| formula | symmetry | case | method | result |
|---|---|---|---|---|
| InGa₆P₇ | R3m | - | HSE06 | calculated minimum direct band gap 2.026 eV |
| InSiTe₃ | P3̄1m | (0001) biaxial strain, ε = +0.5% | HSE06+D3 | calculated minimum direct band gap 1.320 eV; E(ε) − E(0) 0.468 meV per atom; direction-averaged in-plane stress σip (positive for tension) 0.480 GPa |